Simulation summary

Calculations on the (10-10) surface of SmAuGe (P63mc) (ending in half a plane of Sm over AuGe) with DFT (r2SCAN) yield a vacuum work function of 2.22 eV.

With DFT (r2SCAN), we obtain for Rb2TcClF5 (I4mm) a mean local plus induced spin moment per Tc atom of 3 μ_B.